First-principles data

Compound  Symmetry  Theory  Sizes of the largest moments within atomic spheres (Ir) [μB]
IrCaRb₂O₆  Fm3̄m  hybrid DFT (HSE06)  0.37